Crystal & Symmetry & System & Functional & Remark & Result \\
\hline
TiNiSi$_4$ & R$\bar{3}$m, no. 166 & +1.5% strain along [11$\bar{2}$0], no Poisson relaxation & PET-OMat-S (machine-learned potential) & - & lowest optical phonon frequency at Γ (imaginary shown as negative) 148.7 1/cm \\
NaCl-type ZnSe & - & (001)-plane biaxial strain: +3%, cell clamped out of plane & HSE06 & - & lowest optical phonon frequency at Γ (imaginary shown as negative) -87.51 1/cm \\
K$_2$PbSnSb$_2$ & P3m1, no. 156 & in the unit cell of K$_2$PbSnAs$_2$ & PBEsol & - & lowest optical phonon frequency at Γ (imaginary shown as negative) 37.59 1/cm \\
Ag$_2$TlPO$_4$ & I$\bar{4}$2m, no. 121 & - & HSE06 & doubtful & lowest optical phonon frequency at Γ (imaginary shown as negative) 32.04 1/cm \\
Tl$_2$GeClBr$_3$ & Immm, no. 71 & - & MACE-MPA-0 (machine-learned potential) & - & lowest optical phonon frequency at Γ (imaginary shown as negative) -118.0 1/cm \\
Mo$_2$TiSi$_3$ & Amm2, no. 38 & uniaxial [010] strain of +0.75% & PBEsol & - & lowest optical phonon frequency at Γ (imaginary shown as negative) 98.58 1/cm \\
MgY$_3$O & Pm$\bar{3}$m, no. 221 & - & HSE06 & - & lowest optical phonon frequency at Γ (imaginary shown as negative) 134.3 1/cm \\
AlB2-type VB$_2$ & P6/mmm, no. 191 & - & r2SCAN & - & lowest optical phonon frequency at Γ (imaginary shown as negative) 475.1 1/cm \\
Ge$_3$Ga$_3$Sb$_3$SeS$_2$ & P31m, no. 157 & uniaxial [11$\bar{2}$0] strain of +2% & MACE-MPA-0+D3(BJ) (machine-learned potential) & - & lowest optical phonon frequency at Γ (imaginary shown as negative) 31.93 1/cm \\
2H-YCuO$_2$ & - & - & PBEsol & - & lowest optical phonon frequency at Γ (imaginary shown as negative) 36.06 1/cm; direction-averaged optical dielectric constant 5.031; isotropically averaged refractive index n(λ → ∞) 2.243; linear birefringence (e-ray index minus o-ray index) -0.134 \\
P$_2$S$_3$ & Pnma, no. 62 & - & PET-OMat-S+D3(BJ) (machine-learned potential) & - & lowest optical phonon frequency at Γ (imaginary shown as negative) -65.11 1/cm \\
Sc$_2$O$_2$Se & P$\bar{3}$m1, no. 164 & uniaxial [0001] strain of -3% & rVV10 & - & lowest optical phonon frequency at Γ (imaginary shown as negative) 153.2 1/cm \\
AuB & I4/mmm, no. 139 & in the unit cell of PtB & PBEsol & - & lowest optical phonon frequency at Γ (imaginary shown as negative) 48.70 1/cm \\
Sc2NiB4 & Ibam & - & SevenNet-l3i5 (machine-learned potential) & - & lowest optical phonon frequency at Γ (imaginary shown as negative) 120.9 1/cm \\
CaScAg$_2$Pb$_2$ & P$\bar{3}$m1, no. 164 & in the unit cell of CaScCu$_2$Pb$_2$ & r2SCAN & - & lowest optical phonon frequency at Γ (imaginary shown as negative) 62.38 1/cm \\
Ru$_7$Pd & Im$\bar{3}$m, no. 229 & in the unit cell of Fe$_7$Pd & r2SCAN & - & lowest optical phonon frequency at Γ (imaginary shown as negative) -299.3 1/cm \\
CsCaCO$_3$F & P$\bar{6}$m2, no. 187 & in the unit cell of CsSrCO$_3$F & PBEsol & - & lowest optical phonon frequency at Γ (imaginary shown as negative) -141.4 1/cm; direction-averaged optical dielectric constant 2.597; isotropically averaged refractive index n(λ → ∞) 1.612; linear birefringence (e-ray index minus o-ray index) -0.119 \\
Ba$_2$AgSb & R3m, no. 160 & - & PET-OMat-S (machine-learned potential) & - & lowest optical phonon frequency at Γ (imaginary shown as negative) 44.43 1/cm \\
Fe$_2$In$_3$ & P$\bar{3}$m1, no. 164 & - & PET-OMat-S (machine-learned potential) & - & lowest optical phonon frequency at Γ (imaginary shown as negative) 75.51 1/cm \\
rock-salt InN & Fm-3m & +6.75% shear strain between [110] and [001] & MACE-MPA-0 (machine-learned potential) & - & lowest optical phonon frequency at Γ (imaginary shown as negative) 209.8 1/cm \\
ZrTiNi$_2$Ge$_4$ & P4mm, no. 99 & at 10 GPa & PBEsol & - & lowest optical phonon frequency at Γ (imaginary shown as negative) 108.7 1/cm \\
Ga2Al2N3P & Cmm2 & - & r2SCAN & - & lowest optical phonon frequency at Γ (imaginary shown as negative) 154.9 1/cm; average κ$_L$ at 300 K 46.27 W/m·K; mean phonon thermal conductivity κ$_{ph}$ at 300 K, excluding phonon-isotope scattering 47.44 W/m·K \\
Sc6SiGeC2 & Fm-3m & +1.6% biaxial strain in the (001) plane, other dimensions held & SevenNet-0 (machine-learned potential) & - & lowest optical phonon frequency at Γ (imaginary shown as negative) -107.3 1/cm \\
Sr$_2$CuO$_3$ & Immm, no. 71 & biaxially strained by +2% in the (010) plane & PBEsol & - & lowest optical phonon frequency at Γ (imaginary shown as negative) 113.9 1/cm \\
GdCuOSe & P4/nmm, no. 129 & uniaxial [100] strain of +0.75% & HSE06 & - & lowest optical phonon frequency at Γ (imaginary shown as negative) 52.35 1/cm \\
InGa$_6$As$_5$Sb$_2$ & Imm2, no. 44 & biaxially strained by +2% in the (001) plane & r2SCAN & - & lowest optical phonon frequency at Γ (imaginary shown as negative) 37.90 1/cm \\
Pb$_2$ZrTiO$_6$ & Cm, no. 8 & biaxially strained by -1.5% in the (010) plane & r2SCAN & - & lowest optical phonon frequency at Γ (imaginary shown as negative) 29.43 1/cm \\
Zn$_2$Sn$_2$As$_3$Sb & C2, no. 5 & - & SG4 & - & lowest optical phonon frequency at Γ (imaginary shown as negative) 48.63 1/cm \\
Ta2W4Ti & R-3m & - & r2SCAN & - & lowest optical phonon frequency at Γ (imaginary shown as negative) 125.5 1/cm \\
NbFeAs & P$\bar{6}$2m, no. 189 & - & SevenNet-0 (machine-learned potential) & not the ground state & lowest optical phonon frequency at Γ (imaginary shown as negative) 74.97 1/cm \\
Pd$_4$PtAg$_4$ & I4/mmm, no. 139 & uniaxial [001] strain of -2% & r2SCAN & - & lowest optical phonon frequency at Γ (imaginary shown as negative) 96.27 1/cm \\
AuAgCl$_6$ & P312, no. 149 & - & PBEsol & - & lowest optical phonon frequency at Γ (imaginary shown as negative) 38.71 1/cm \\